Compound, Symmetry, Case, Theory, Result
Mg₅CdZn₄Sn₂, I4/mmm, -, r2SCAN+D3(BJ), density of states N(E) averaged over approximately EF ± 0.4 eV 0.315 states/eV per atom
Sc₄Ag₂In₅, P2/m, -, r2SCAN, electronic density of states at the Fermi level N(EF) 0.70 per eV per atom
Pb(VO)2(PO4)2, P21/c, -, r2SCAN+U, pressure coefficient of the band gap dE_g/dP -4.6 meV/GPa; calculated ∂Eg/∂(ln V) 0.36 eV; calculated rate of change of the minimum vertical gap with the natural logarithm of volume 0.46 eV; d ln M/d ln V 0.21; bulk modulus 78.8 GPa
antipolar orthorhombic ZrO₂, -, conduction electrons, r2SCAN + spin-orbit coupling, maximum S²σ/τ at 300 K 8.2 ×10¹⁰ W/(m K² s); maximum S²σ/τ at 600 K 19 ×10¹⁰ W/(m K² s)